r²SCAN predicts that RbAgCrO$_{4}$ in P31c has an electron effective mass m$_{n}$* (density of states) of 26 m0, an electron effective density of states (Nc) at room temperature of 3.3e+21 cm⁻³, a CB1–CB2 separation of 0.00 eV, an effective mass of holes of 5.0 m0, a m*$_{DOS}$,h of 23 m0 and an effective density of states in the valence band at room temperature of 2.7e+21 cm⁻³.
r2SCAN+SOC predicts that CB electrons in Sr$_{3}$CaO$_{4}$ in Pm$\bar{3}$m has a thermopower at 600 K for a doping level of 1e+18 cm⁻³ of -614 uV/K, a thermopower at 600 K for a doping level of 1e+19 cm⁻³ of -416 uV/K, a thermopower at 600 K for a doping level of 1e+20 cm⁻³ of -224 uV/K and a thermopower at 600 K for a doping level of 1e+21 cm⁻³ of -74 uV/K.
r2SCAN shifted to the HSE06 gap predicts that Rb3LaPu2O9 in P3m1 has a RI (long-wavelength limit) of 2.13, an electronic contribution to the dielectric constant of 4.54, an index of refraction n for 589 nm light of 2.25, a Δn(λ → ∞) of 0.009, a Δn at 589 nm of 0.012 and an energy at which direct absorption first reaches 1 per micrometre of 2.87 eV.
r²SCAN gives Zr$_{2}$Ti$_{3}$Ru in R$\bar{3}$m a shortest Ti–Ru distance of 2.56 Å and a shortest Zr–Zr bond length of 2.94 Å.
r²SCAN gives AgCrHfS$_{4}$ in P2 a total magnetic moment per atom of 0.0 Bohr magnetons per atom.
r²SCAN predicts that Ti$_{2}$Pd$_{9}$Bi in P4/mmm has an average net Bader charge per Ti atom of 1.59 e, an average net Bader charge per Pd atom of -0.42 e and an average net Bader charge per Bi atom of 0.57 e.
r²SCAN predicts that CaZnGeO$_{4}$ in Cmcm (for T = 600 K) has a median heat-carrier speed in the most thermally conductive direction of 3.2 km/s and a median phonon scattering time for heat-carrying modes in the direction of best heat conduction of 3.5 ps.
PET-MAD-S 1.6 (machine-learned potential) gives Ga$_{4}$BP$_{5}$ in I$\bar{4}$m2 a K$_{0}$ of 92 GPa.
r²SCAN gives NiPdGe in P4/nmm a total magnetic moment per atom of 0.0 Bohr magnetons per atom.
r²SCAN predicts that Na$_{10}$SrSn$_{12}$ in I$\bar{4}$3m has a dimensionless Fröhlich coupling strength for electrons of 0.426, a binding energy of the electron polaron of 7.6 meV, a polaronic electron mass of 0.41 m0, an α$_{h}$ of 0.669, an E$_{bind}$ of the hole polaron of 12 meV and an effective mass of the hole polaron of 0.92 m0.
r²SCAN predicts that YTeF in P4/nmm has a m$_{h}$ (∥ ab) of 0.35 m0 and a hole effective mass along [001] of 12 m0.
r²SCAN gives ZnAl$_{4}$As$_{4}$Se in R3m a Se c-axis RMS displacement at 298 K of 0.085 Å and a √⟨u_⊥c²⟩ of Se at 298 K of 0.095 Å.
r2SCAN+rVV10 predicts that Rb$_{2}$PbSnSb$_{2}$ in P3m1 has an electron effective mass m$_{n}$* (density of states) of 0.18 m0, an electron effective density of states (Nc) at room temperature of 1.9e+18 cm⁻³, a CB1–CB2 separation of 0.33 eV, an effective mass of holes of 0.32 m0, a m*$_{DOS}$,h of 0.98 m0 and an effective density of states in the valence band at room temperature of 2.4e+19 cm⁻³.
r2SCAN+rVV10 predicts that P42/mnm CoGa3(100) on F-43m InP(110) has a shortest interatomic distance across the interface of 2.32 Å and an interface dipole of -0.348 eV.
LDA predicts that Li$_{6}$TaBiO$_{8}$ in Fmm2 (remark: doubtful: it includes the strain energy of another functional's geometry) has a mixing energy relative to Li$_{3}$BiO$_{4}$ and Li$_{3}$TaO$_{4}$ in the I$\bar{4}$3m structure of 4.057 meV per atom.
r²SCAN predicts that Ca$_{2}$Rh$_{2}$In$_{3}$Sn in Cm (remark: metallic, and in good metals electrons carry most of the heat) has a ratio of bulk to shear moduli (K/G) of 2.28, a compressional wave velocity of 4.05 km/s, a speed of sound (transverse waves) of 2.13 km/s, an average acoustic velocity of 2.38 km/s, a Debye temperature θ$_{D}$ of 252 K and a minimum lattice thermal conductivity κ$_{min}$ of 0.59 W/(m·K).
r²SCAN predicts that rock-salt HfC in Fm-3m has a volume per atom of 12 Å^3/atom.
HSE06+SOC predicts that CB electrons in In$_{3}$GaN$_{4}$ in Cm has a max. power factor/τ (T = 300 K) of 1.2 ×10¹⁰ W/(m K² s), a max. power factor/τ (T = 600 K) of 3.4 ×10¹⁰ W/(m K² s) and a max. power factor/τ (T = 900 K) of 6.1 ×10¹⁰ W/(m K² s).
r²SCAN predicts that YCo$_{2}$NiGa$_{4}$ in R$\bar{3}$m has a magnetic ordering temperature in the mean-field approximation of 326 K, a θ$_{CW}$ of -72 K and a spin-wave bandwidth of 230 meV.
PET-OMat-S (machine-learned potential) gives CaCdZn$_{2}$Te$_{4}$ in P$\bar{4}$m2 a lowest ω$_{opt}$(Γ) (< 0 if imaginary) of 24.73 cm-1.
r²SCAN gives Hf on Y's site next to N on O's site in cubic Y2O3 in Ia-3 an energy of the lowest-lying structure found with net charge 0 and pair distance 4.97 Å, referenced to the closest pair of 0.45 eV and an energy of the lowest-lying structure found with net charge 0 and pair distance 5.23 Å, referenced to the closest pair of 0.41 eV.
r²SCAN gives Nb$_{5}$MoB$_{12}$ in P6/mmm a density ρ of 6.96 g cm⁻³, a cohesive energy E$_{c}$ of 6.90 eV atom⁻¹ and a density of states at the Fermi level of 0.378 per eV per atom.
r²SCAN gives LiLuF4 in I41/a a volume per atom of 11 Å^3/atom.
HSE06+SOC gives GaAs$_{0.6875}$Sb$_{0.3125}$/AlAs$_{0.9375}$Sb$_{0.0625}$ on AlAs$_{0.75}$Sb$_{0.25}$(001) a band offset CBM(second layer) − CBM(first layer) of 0.169 eV, a band offset VBM(first layer) − VBM(second layer) of 0.727 eV, a computed band gap of the first layer of 0.821 eV and a computed band gap of the second layer of 1.72 eV.
r2SCAN+U predicts that copper(II) hexafluorotitanate in C2/c has an energy above the convex hull of 9 meV per atom and a density ρ of 3.86 g cm⁻³.
SevenNet-l3i5 (machine-learned potential) predicts that Co4N in Pm-3m (+0.8% biaxial strain in the (001) plane) (remark: without LO-TO splitting) has a highest phonon wavenumber at q = 0 (without LO–TO splitting) of 457 cm-1.
r2SCAN+rVV10 gives MgTiO$_{3}$(0001) on a MgBr$_{2}$(0001) substrate a work of separation of 0.303 J/m^2, a shortest interatomic distance across the interface of 2.72 Å and an interface dipole of -0.524 eV.
r2SCAN+rVV10 predicts that Na$_{3}$ErCl$_{6}$ in P2$_{1}$/c has a root-mean-square displacement of chlorine atoms along a at 298 K of 0.162 Å, a square root of the b-axis mean-square displacement of Cl at 298 K of 0.153 Å and a Cl c-axis RMS displacement at 298 K of 0.171 Å.
r2SCAN+rVV10 predicts that amorphous BSiAlO$_{x}$N$_{y}$ (B:Si:Al = 64:19:17, O:N = 50:50) (remark: a learned potential made the glass) has a longitudinal sound velocity of 7.47 km/s and a shear wave velocity of 4.15 km/s.
r²SCAN predicts that ThPb$_{3}$ in Pm$\bar{3}$m has a frequency of the highest phonon mode of 105 cm-1, a mean vibrational frequency of 65 cm-1, an equivalent Debye temperature for the first phonon frequency moment of 125 K, a largest phonon DOS gap of 0 cm-1, a zero-point energy of 12.1 meV per atom and a specific heat at constant volume at 298 K of 0.116 J/(g K).
r2SCAN+rVV10 predicts that Hf2TaSe6 in C2/m has a DOS at E$_{F}$ with SOC of 0.30 per eV per atom.
r²SCAN gives TaNi$_{4}$Cu in F$\bar{4}$3m an imaginary part of the dielectric constant due to interband transitions at 0.5 eV of 123, an imaginary part of the dielectric constant due to interband transitions at 0.75 eV of 87, an imaginary part of the dielectric constant due to interband transitions at 1 eV of 46, an imaginary part of the dielectric constant due to interband transitions at 1.25 eV of 51, an imaginary part of the dielectric constant due to interband transitions at 1.5 eV of 42 and an imaginary part of the dielectric constant due to interband transitions at 2 eV of 21.